DFT results

According to r2SCAN, Sc3PTe (P21/m) has an elastic constant (C44) of 56.0 GPa, an elastic constant (C55) of 40.2 GPa, an elastic constant (C66) of 57.7 GPa, an elastic constant (C15) of 7.4 GPa, an elastic constant (C25) of -1.9 GPa and an elastic constant (C35) of -6.0 GPa.
According to r²SCAN+rVV10, C10H7F2MnO2 (P-1) has an elastic constant (C45) of 1.0 GPa, an elastic constant (C46) of 0.0 GPa and an elastic constant (C56) of -1.6 GPa.
At the r2SCAN level, Ti3RhIr2 (Cmmm) shows an elastic constant (C44) of 69.8 GPa, an elastic constant (C55) of 69.4 GPa and an elastic constant (C66) of 120 GPa.
At the r2SCAN level, MgZrInAl (Pmmm) shows an elastic constant (C11) of 167 GPa, an elastic constant (C12) of 49.2 GPa, an elastic constant (C13) of 57.6 GPa, an elastic constant (C22) of 160 GPa, an elastic constant (C23) of 36.2 GPa and an elastic constant (C33) of 168 GPa.